Computed values

We ran r2SCAN+rVV10 on Fm-3m PbSe(110) on P3221 SiO2(01-11) and found that its interfacial work of separation is 0.257 J/m^2, its d_min (film–substrate) is 2.13 angstrom and its interface dipole potential is -0.927 eV.